At the r²SCAN level, MoIrPt2 (I4/mmm) shows a unit cell volume (8 atoms) of 119.6 Å³. At the r²SCAN level, Co8GeS8 (Fm-3m) shows a unit cell volume (68 atoms) of 1061 Å³. At the BLYP level, RuIrNi2Al4 (Pmm2) shows a volume of the conventional unit cell (Z = 1) of 108.4 Å³. At the PBEsol+D3 level, Al2PSb (P3m1) shows a cell volume V of 96.78 Å³ and a number of formula units Z of 1.